Calculated properties

r2SCAN predicts that LaPd2Au (Pmma) has a net spin moment of 0.00 Bohr magnetons per atom.
r2SCAN predicts that Mg2GeSiP4 (I-4, tetragonal) has an average volume per atom of 21.4 Å³/atom.
PET-OMAD-S (machine-learned potential) predicts that Hg7SeTe6 (R3m, rhombohedral) has a heat of formation of -0.14 eV/atom.
HSE06 gives C16H24Cl4N2Pd (C2, monoclinic) a theoretical band gap Eg of 3.46 eV.
HSE06 gives I-42d ZnGeAs2(101) on I-42d CuGaSe2(101), fit 2 (remark: this method missed its lab check) a valence-band edge of the film above that of the substrate of 0.06 eV and a conduction-band edge of the film above that of the substrate of -0.26 eV.
r2SCAN gives CuCoS2 (P2_1/m, monoclinic) a crystallographic density Dx of 4.836 g/cc, a mean nearest-neighbour distance of 2.172 Å, a unit-cell edge length a of 5.817 Å, a lattice parameter b of 3.355 Å, a c lattice constant of 6.849 Å and an average distance d_avg from Co to the 6 nearest atoms of 2.255 Å.
r2SCAN predicts that TlTaO4 (P2/c, monoclinic) has an energy above hull (E_hull) of 0.0 meV atom⁻¹, a crystal binding energy relative to isolated atoms of 5.72 eV/atom, a crystallographic density Dx of 9.69 g/cc and an energy of formation including the spin-orbit interaction of -2.135 eV/atom.
HSE06 gives the Te(001) surface (Pm-3m, cubic) (9.5 Å thin film) (remark: doubtful) a work function of 4.49 eV. In experiments on Te (A8, P3121), the work function is 4.76 eV (photoelectric).
r2SCAN gives Nb2VRu3 (Pmma, orthorhombic) an ε2^inter(0.5 eV) of 76, an ε2^inter(0.75 eV) of 64, an ε2^inter(1 eV) of 47, an ε2^inter(1.25 eV) of 43, an ε2^inter(1.5 eV) of 41 and an ε2^inter(2 eV) of 38.
LDA gives Cs2MgI2Cl2 (I4/mmm) (-0.75% uniaxial strain along [100]) a strain-induced change in total energy of 0.197 meV atom⁻¹ and a uniaxial stress σ (positive in tension) of -0.250 GPa.
r2SCAN predicts that a neutral vacant zirconium site (VZr) in Zr2NiP (P2_1/m, monoclinic) (in the zirconium-rich limit, 2e position at fractional coordinates 0.22, 0.25, 0.42) has a defect formation enthalpy ΔHf of 3.97 eV.
r2SCAN gives CoRu (Pmma, orthorhombic) an average volume per atom of 12.1 Å³/atom.